PBEsol+DMFT gives IrCoGe2 (space group Fm-3m) an electronic heat capacity coefficient γ of 35.260 mJ/(mol K²).